Calculated properties

rhombohedral CsBiSeS (R3m) by r2SCAN shifted to the HSE06 gap + spin-orbit coupling → theoretical onset energy in excess of the band gap E_g 0.46 eV, absorption threshold for vertical transitions at α = 10 μm⁻¹ 2.02 eV, direct absorption coefficient at 589 nm 14 per μm, theoretical maximum power conversion efficiency of a 0.5 μm thick solar cell from direct absorption 19.1 %
Ba4RuIr2O10 (Cmc21) by r2SCAN shifted to the HSE06 gap → theoretical onset energy in excess of the band gap E_g 0.00 eV, absorption threshold for vertical transitions at α = 10 μm⁻¹ 1.40 eV, direct absorption coefficient at 589 nm 23 per μm, theoretical maximum power conversion efficiency of a 0.5 μm thick solar cell from direct absorption 33.5 %
tetragonal PbBiS2F (P4/nmm) by r2SCAN+rVV10 shifted to the HSE06 gap → theoretical onset energy in excess of the band gap E_g 0.01 eV, absorption threshold for vertical transitions at α = 10 μm⁻¹ 1.86 eV, direct absorption coefficient at 589 nm 29 per μm, theoretical maximum power conversion efficiency of a 0.5 μm thick solar cell from direct absorption 31.9 %
monoclinic Al2RhBr8 (C2/m) by r2SCAN+rVV10 shifted to the HSE06 gap → theoretical onset energy in excess of the band gap E_g 0.44 eV, absorption threshold for vertical transitions at α = 10 μm⁻¹ 4.11 eV, direct absorption coefficient at 589 nm 0.00 per μm, theoretical maximum power conversion efficiency of a 0.5 μm thick solar cell from direct absorption 4.1 %
RbErP2Se7 (C2) by r2SCAN+rVV10 shifted to the HSE06 gap (remark: 4f levels left out) → theoretical onset energy in excess of the band gap E_g 0.14 eV, absorption threshold for vertical transitions at α = 10 μm⁻¹ 2.89 eV, direct absorption coefficient at 589 nm 0.00 per μm, theoretical maximum power conversion efficiency of a 0.5 μm thick solar cell from direct absorption 14.1 %
monoclinic CrI2Br (C2/m) by r2SCAN+U+rVV10 shifted to the HSE06 gap → theoretical onset energy in excess of the band gap E_g 0.41 eV, absorption threshold for vertical transitions at α = 10 μm⁻¹ 2.44 eV, direct absorption coefficient at 589 nm 0.29 per μm, theoretical maximum power conversion efficiency of a 0.5 μm thick solar cell from direct absorption 15.5 %
rhombohedral Ga2SnI6 (R3) by r2SCAN+rVV10 shifted to the HSE06 gap → theoretical onset energy in excess of the band gap E_g 0.09 eV, absorption threshold for vertical transitions at α = 10 μm⁻¹ 3.01 eV, direct absorption coefficient at 589 nm 0.00 per μm, theoretical maximum power conversion efficiency of a 0.5 μm thick solar cell from direct absorption 8.1 %
trigonal TlCaMnCl6 (P-3) by r2SCAN+U+rVV10 shifted to the HSE06 gap → theoretical onset energy in excess of the band gap E_g 0.11 eV, absorption threshold for vertical transitions at α = 10 μm⁻¹ 1.72 eV, direct absorption coefficient at 589 nm 22 per μm, theoretical maximum power conversion efficiency of a 0.5 μm thick solar cell from direct absorption 23.9 %
orthorhombic Sr2MgAsP (Cmc2_1) by r2SCAN+rVV10 shifted to the HSE06 gap → theoretical onset energy in excess of the band gap E_g 0.26 eV, absorption threshold for vertical transitions at α = 10 μm⁻¹ 2.76 eV, direct absorption coefficient at 589 nm 0.00 per μm, theoretical maximum power conversion efficiency of a 0.5 μm thick solar cell from direct absorption 15.4 %
Ca4BiNTe (Cmcm) by r2SCAN shifted to the HSE06 gap + spin-orbit coupling → theoretical onset energy in excess of the band gap E_g 0.53 eV, absorption threshold for vertical transitions at α = 10 μm⁻¹ 2.33 eV, direct absorption coefficient at 589 nm 7.0 per μm, theoretical maximum power conversion efficiency of a 0.5 μm thick solar cell from direct absorption 17.3 %
monoclinic dithallium tritelluride (C2/c) by r2SCAN+rVV10 shifted to the HSE06 gap → theoretical onset energy in excess of the band gap E_g 0.21 eV, absorption threshold for vertical transitions at α = 10 μm⁻¹ 1.59 eV, direct absorption coefficient at 589 nm 59 per μm, theoretical maximum power conversion efficiency of a 0.5 μm thick solar cell from direct absorption 24.1 %
Li3RaSb2 (C2/m) by r2SCAN+rVV10 shifted to the HSE06 gap → theoretical onset energy in excess of the band gap E_g 0.67 eV, absorption threshold for vertical transitions at α = 10 μm⁻¹ 1.90 eV, direct absorption coefficient at 589 nm 11 per μm, theoretical maximum power conversion efficiency of a 0.5 μm thick solar cell from direct absorption 8.7 %
rhombohedral TlNi2SbO6 (R3) by r2SCAN+U shifted to the HSE06 gap → theoretical onset energy in excess of the band gap E_g 0.43 eV, absorption threshold for vertical transitions at α = 10 μm⁻¹ 3.47 eV, direct absorption coefficient at 589 nm 0.31 per μm, theoretical maximum power conversion efficiency of a 0.5 μm thick solar cell from direct absorption 13.6 %
monoclinic Y2I3 (C2/m) by r2SCAN+rVV10 shifted to the HSE06 gap → theoretical onset energy in excess of the band gap E_g 0.27 eV, absorption threshold for vertical transitions at α = 10 μm⁻¹ 1.66 eV, direct absorption coefficient at 589 nm 40 per μm, theoretical maximum power conversion efficiency of a 0.5 μm thick solar cell from direct absorption 24.2 %
monoclinic ordered Bi2Se0.5S2.5 (C2/m) by r2SCAN+rVV10 shifted to the HSE06 gap → theoretical onset energy in excess of the band gap E_g 0.22 eV, absorption threshold for vertical transitions at α = 10 μm⁻¹ 1.56 eV, direct absorption coefficient at 589 nm 42 per μm, theoretical maximum power conversion efficiency of a 0.5 μm thick solar cell from direct absorption 26.8 %
BiAsS3 (Pnma) by r2SCAN shifted to the HSE06 gap + spin-orbit coupling → theoretical onset energy in excess of the band gap E_g 0.19 eV, absorption threshold for vertical transitions at α = 10 μm⁻¹ 1.59 eV, direct absorption coefficient at 589 nm 27 per μm, theoretical maximum power conversion efficiency of a 0.5 μm thick solar cell from direct absorption 18.1 %